Task: estimate the r²SCAN+SOC result for AuAg$_4$In$_3$ (No. 187).
Answer: E$_{form}$ 0.04 eV atom⁻¹

Task: estimate the DFT-PBEsol result for BaCdAsF (P4/nmm).
Answer: volume per atom 22.6 Å3/atom

Q: What does HSE06+SOC give for electrons in Sr3B2N4 (Pm-3m)?
A: The thermoelectric power (TEP) at 600 K with doping of 1e+18 per cubic centimetre is -461 μV K⁻¹, the thermoelectric power (TEP) at 600 K with doping of 1e+19 per cubic centimetre is -267 μV K⁻¹ and the thermoelectric power (TEP) at 600 K with doping of 1e+20 per cubic centimetre is -102 μV K⁻¹.

Q: What does dielectric-dependent PBE0 give for amorphous Hf0.7Y0.3O1.13N0.48 on monolayer WSe2 (remark: a learned potential made the glass; this method failed its lab check)?
A: The calculated band gap of the dielectric is 4.226 eV.

Task: estimate the DFT-r2SCAN result for TaCo$_3$In$_2$ (No. 123).
Answer: ω$_p$ 2.97 eV, rms band velocity at the Fermi level 3.94 ×10⁵ m/s, figure of merit ρ$_{0λ}$ 23.8 ×10⁻¹⁶ Ω m², minimum plasma energy ħω_p 1.32 eV, largest principal value of ω$_p$ 3.51 eV and resistivity × MFP along the best axis 17.1 ×10⁻¹⁶ Ω m²

Task: estimate the DFT-r2SCAN result for LaBiO2S (P3m1).
Answer: B/G 2.39, compressional wave velocity 4.76 km s⁻¹, shear sound velocity 2.47 km s⁻¹, average sound velocity 2.76 km s⁻¹, Debye temp. 307 K and minimum lattice thermal conductivity κ$_{min}$ 0.75 W/m-K

Task: estimate the DFT-r2SCAN result for CsAlTiO$_4$ (No. 44).
Answer: m$_e$* along a 15 m_e, effective electron mass in the b direction 34 m_e and conduction-band effective mass along c 43 m_e

Q: What does r²SCAN+U+rVV10 give for Mg$_3$FeCl$_8$ (No. 12)?
A: The exfoliation energy is 11.7 meV/Å², the E$_{exf}$ per atom is 44 meV/atom, the ionization potential of the 2D sheet is 7.25 eV, the monolayer electron affinity is 3.98 eV and the vertical distance between the top and bottom atoms of a layer is 2.76 angstrom.

Q: What does r²SCAN+SOC give for negative charge carriers (e⁻) in Bi$_4$Te$_3$Se$_3$ (No. 8) (remark: The undoped crystal's own electrons and holes change the coefficient by 10 μV/K or more up to 10¹⁸ per cm³ at 300 K, up to 10¹⁹ at 600 K and up to 10²⁰ at 900 K, and the second set's often at heavier doping and lower temperature too. Those values hang on the gap, and on giving electrons and holes the same relaxation time. r2SCAN usually makes a gap too narrow. HSE06 gives these bands a gap of 0.21 eV)?
A: The thermoelectric power (TEP) at 600 K with doping of 1e+18 per cubic centimetre is -33 μV K⁻¹, the thermoelectric power (TEP) at 600 K with doping of 1e+19 per cubic centimetre is -151 μV K⁻¹ and the thermoelectric power (TEP) at 600 K with doping of 1e+20 per cubic centimetre is -101 μV K⁻¹.

Task: estimate the HSE06+BSE result for carbon disulfide (CS$_2$) (No. 60).
Answer: ground-state direct-exciton binding energy 2.243 eV

Q: What does rev-vdW-DF2 give for ZrTeHBr (No. 160)?
A: The wavenumber of the lowest-lying optical phonon at the Brillouin zone centre (negative if imaginary) is 106.2 cm-1.

Q: What does DFT-r2SCAN give for UCoSbH2 (P63/mmc)?
A: The volume per atom is 13.4 Å3/atom.

Task: estimate the r²SCAN+rVV10 result for MgHfBr6 (R-3).
Answer: compression modulus 29 GPa

Q: What does DFT-r2SCAN give for the neutral In$_{\mathrm{As}}$ defect (site 1 of 5) in In$_2$Ga$_5$P$_2$As$_5$ (No. 8) (42-atom supercell, referenced to the pure elements)?
A: The formation energy E$_f$ is 2.89 eV.

Q: What does DFT-r2SCAN give for Y3Rh3Ga8 (Immm)?
A: The 4d-projected electron count per Y site in the occupied bands is 2.0, the normalized first moment of the occupied Y 4d projected density of states about E$_F$ is -2.59 eV, the 4d-projected electron count per Rh site in the occupied bands is 8.4, the normalized first moment of the occupied Rh 4d projected density of states about E$_F$ is -2.58 eV, the 4s-projected electron count per Ga site in the occupied bands is 1.0 and the normalized first moment of the occupied Ga 4s projected density of states about E$_F$ is -6.95 eV.

Q: What does r²SCAN+rVV10 with HSE06 band edges give for Pnma InSbS3(001) on P4mm BaTiO3(210)?
A: The VBO (InSbS$_3$ relative to BaTiO$_3$) is 1.43 eV and the CBO (InSbS$_3$ relative to BaTiO$_3$) is 0.300 eV.